{"compound": "Cd4ZnS5", "space_group": "Cmc2_1, No. 36", "method": "r²SCAN, of the electrons alone, at long wavelengths", "birefringence magnitude": 0.014, "refractive index": 2.329}
{"compound": "Lu6TeO12", "space_group": "R-3, No. 148", "method": "r²SCAN, of the electrons alone, at long wavelengths", "birefringence magnitude": 0.022, "refractive index": 1.990}
{"compound": "Na2HgGeO4", "space_group": "I-4, No. 82", "method": "r²SCAN, of the electrons alone, at long wavelengths", "birefringence magnitude": 0.103, "refractive index": 1.871}
{"compound": "MgZnS2", "space_group": "Pna2_1, No. 33", "method": "HSEsol, of the electrons alone, at long wavelengths", "birefringence magnitude": 0.023, "refractive index": 2.100}
{"compound": "V7SbO20", "space_group": "P1, No. 1", "method": "r²SCAN, of the electrons alone, at long wavelengths", "birefringence magnitude": 0.504, "refractive index": 2.675}